{"compound": "Ag₂LiScCl₆", "space_group": "Fm3̄m", "method": "DFT-r2SCAN", "volume of the unit cell [Å³]": 918.2, "number of atoms in the cell": 40}
{"compound": "SrAl₂O₄", "space_group": "R3̄", "method": "DFT-r2SCAN", "unit cell volume (hexagonal axes) [Å³]": 605.2, "number of atoms in the cell": 42, "volume per atom [Å³]": 14.41}
{"compound": "InGaNAs", "space_group": "P3m1", "method": "DFT-r2SCAN", "unit-cell volume (4 atoms) [Å³]": 76.20}
{"compound": "AgAuAl₂O₄", "space_group": "P6̄m2", "method": "DFT-HSE06", "unit cell volume (Z = 1) [Å³]": 88.68}
{"compound": "KLi₂As", "space_group": "Pmmn", "method": "DFT-r2SCAN", "unit-cell volume [Å³]": 185.4, "number of atoms in the cell": 8}
{"compound": "KNaF2", "space_group": "R-3m", "method": "r2SCAN+D4+SOC", "volume of the conventional unit cell (hexagonal axes) [Å³]": 272.6, "number of formula units Z": 3, "volume per atom [Å³]": 22.71}
{"compound": "rutile HfO₂", "method": "DFT-PBE", "conventional cell volume (6 atoms) [Å³]": 76.63}
{"compound": "ZrScHg₆", "space_group": "P6̄m2", "method": "DFT-PBEsol", "cell volume V (8 atoms) [Å³]": 165.2, "volume per atom [Å³]": 20.64}
{"compound": "ScMoO4", "space_group": "P2/c", "method": "DFT-r2SCAN", "volume of the conventional unit cell [Å³]": 134.9, "number of formula units Z": 2}
{"compound": "BaCaO2", "space_group": "P4/mmm", "method": "DFT-PBEsol", "cell volume V [Å³]": 71.26, "number of formula units Z": 1}
{"compound": "Cd₂V₂O₇", "space_group": "C2/m", "method": "DFT-r2SCAN", "volume of the unit cell [Å³]": 309.3, "number of formula units Z": 2}
{"compound": "Ta5Re6Si", "space_group": "Cmmm", "method": "DFT-r2SCAN", "volume of the conventional unit cell [Å³]": 378.4, "number of formula units Z": 2, "volume per atom [Å³]": 15.77}
{"compound": "Re₂Al", "space_group": "I4/mmm", "method": "rSCAN", "unit cell volume [Å³]": 85.07, "number of formula units Z": 2}
{"compound": "Pd₃In", "space_group": "Pm3̄m", "method": "DFT (LDA)", "conventional cell volume (4 atoms) [Å³]": 60.75}
{"compound": "Cu", "space_group": "Fm-3m", "method": "rVV10", "volume of the conventional unit cell [Å³]": 48.73, "number of atoms in the cell": 4}
{"compound": "Hf₂Zr₄Ni₅Ru", "space_group": "I4mm", "method": "DFT-r2SCAN", "volume of the unit cell (Z = 2) [Å³]": 392.3}